First-principles data

Crystal & Symmetry & Method & r2SCAN Sommerfeld coefficient [mJ/(mol K²)] \\
\hline
Sc3CO2 & Immm, #71 & r2SCAN with the coupling to phonons & 3.98 \\
CuIn2Se4 & Fd-3m, #227 & r2SCAN with the coupling to phonons & 10.27 \\
Er2Au2Sn & P42/mnm, #136 & r2SCAN with the coupling to phonons & 4.84 \\
Ta2Nb2In & I4/mmm, #139 & r2SCAN with the coupling to phonons & 14.03 \\
Sc3GaN & Pm-3m, #221 & r2SCAN with the coupling to phonons & 6.10 \\
CoBe8Ga & R-3m, #166 & r2SCAN with the coupling to phonons & 8.51 \\
CaB2 (calcium diboride) & P6/mmm, #191 & r2SCAN with the coupling to phonons & 4.50 \\
Ta5W11 & Pm, #6 & r2SCAN with the coupling to phonons & 16.15 \\
In2Zr5N3 & R-3m, #166 & r2SCAN with the coupling to phonons & 14.48 \\